Computed values

According to HSE06 hybrid DFT, BaSrTiTe2Se2 (space group P21) has an average distance from Se to the nearest atom of 2.345 Å and an average distance from Te to the nearest atom of 2.609 Å.